Computed values

HSE03 gives BaHgAsH (space group P4/nmm) ((001)-plane biaxial strain: -1%) a theoretical bandgap of 0.00 eV.

r²SCAN predicts that V3CrGa2C2 (space group P3m1) has a Bader volume averaged over V sites of 9.4 Å^3, a Bader volume averaged over Cr sites of 9.8 Å^3, a Bader volume averaged over Ga sites of 17.5 Å^3 and a Bader volume averaged over C sites of 10.3 Å^3.

r2SCAN+rVV10 gives C9H9Br3N2O3 (space group P-1) a single-crystal elastic constant C24 of 5.7 GPa, a single-crystal elastic constant C25 of 1.7 GPa, a single-crystal elastic constant C26 of 7.4 GPa, a single-crystal elastic constant C34 of -0.9 GPa, a single-crystal elastic constant C35 of -0.7 GPa and a single-crystal elastic constant C36 of -4.0 GPa.

r²SCAN gives Rb2LaBiS4 (space group P2/m) an average electron effective mass of 0.43 m_e.

r²SCAN predicts that Fe6BP2 (space group P-62m) has a ΔEf of -0.27 eV per atom.

r²SCAN gives Mg2PdO4 (space group Imma) (at 300 K) a lattice thermal conductivity (κl) along [100] of 32 W m⁻¹ K⁻¹, a lattice thermal conductivity κl in the b direction of 54 W m⁻¹ K⁻¹ and a phonon thermal conductivity parallel to c of 31 W m⁻¹ K⁻¹.

r2SCAN + SOC predicts that holes in CdZn2Te3 (space group Cc) has a thermopower at 900 K for a doping level of 1e+18 cm⁻³ of 614 μV K⁻¹, a thermopower at 900 K for a doping level of 1e+19 cm⁻³ of 416 μV K⁻¹, a thermopower at 900 K for a doping level of 1e+20 cm⁻³ of 226 μV K⁻¹ and a thermopower at 900 K for a doping level of 1e+21 cm⁻³ of 82 μV K⁻¹.

HISS predicts that the (010) ordered In0.8Ga0.2P0.8As0.2 surface (space group Imm2) (slab thickness = 4.1 Å) has a theoretical minimum direct band gap of 2.309 eV.

r2SCAN + SOC predicts that p-type carriers in Ba3SiS5 (space group I4/mcm) has a maximum S²σ/τ at room temperature of 9.9 ×10¹⁰ W/(m K² s), a maximum S²σ/τ at 600 K of 23 ×10¹⁰ W/(m K² s) and a maximum S²σ/τ at 900 K of 29 ×10¹⁰ W/(m K² s).

r²SCAN predicts that V5Pt (space group C2/m) (cell parameters taken from Ta5Pt) (remark: without LO-TO splitting) has a maximum zone-center phonon frequency (no LO-TO splitting) of 221 1/cm.

r2SCAN+U predicts that Cu2VO3(AsO4) (space group Cm) has a θCW of -23 K.

r²SCAN predicts that BaCu4SbP2 (space group P4/mmm) has a ρλ figure of merit along the worst transport axis of 45.1 ×10⁻¹⁶ Ω m².